Simulation summary

DFT-PBE run on Nd3Ni6Al2 in Im-3m finished: volume of the unit cell (Z = 4) = 746.2 Å³
DFT-r2SCAN run on La3Ga5 in Cmcm finished: volume of the unit cell (32 atoms) = 797.8 Å³
r2SCAN+rVV10 run on Cd2Al4S7 in Fmm2, No. 42 finished: volume of the unit cell = 1168 Å³, number of formula units Z = 4, volume per atom = 22.47 Å³
HSE06+D3 run on CdZnCl4 in P2/m, No. 10 finished: volume of the unit cell = 294.8 Å³, number of formula units Z = 2
PET-MAD-S 1.6 (machine-learned potential) run on Hf2CSe in P63/mmc finished: volume of the unit cell (8 atoms) = 126.2 Å³
r2SCAN+rVV10 run on CsIn3Br6 in Pnnm, No. 58 finished: volume of the unit cell = 710.0 Å³, number of formula units Z = 2
DFT-PBE run on ZrAl2Sn in Pmm2, No. 25 finished: volume of the unit cell (4 atoms) = 80.84 Å³, volume per atom = 20.21 Å³
DFT-r2SCAN run on Na2Au2In in R-3m, No. 166 finished: volume of the unit cell (hexagonal axes, Z = 3) = 308.7 Å³
DFT (LDA) run on Sr2IrZn in Amm2 finished: volume of the unit cell = 201.5 Å³, number of formula units Z = 2, volume per atom = 25.19 Å³
PBE0+SOC run on Mg2PbSe3 in C2/m, No. 12 finished: volume of the unit cell (Z = 2) = 279.7 Å³, volume per atom = 23.31 Å³
PBE+D3(BJ) run on WMoS3Se in Cm, No. 8 finished: volume of the unit cell = 428.3 Å³, number of atoms in the cell = 24
DFT-r2SCAN run on Y2Zn2O5 in Pnma, No. 62 finished: volume of the unit cell = 476.6 Å³, number of atoms in the cell = 36
DFT-r2SCAN run on Ag4MgF7 in C2/m finished: volume of the unit cell = 316.8 Å³, number of formula units Z = 2
DFT-r2SCAN run on PtAgAu2 in Cmmm finished: volume of the unit cell = 134.2 Å³, number of formula units Z = 2, volume per atom = 16.77 Å³
DFT-PBEsol run on AuInO2 in P3m1, No. 156 finished: volume of the unit cell = 65.98 Å³, number of atoms in the cell = 4
PET-OMat-S (machine-learned potential) run on Hf3TaSi8 in C222, No. 21 finished: volume of the unit cell (Z = 2) = 379.4 Å³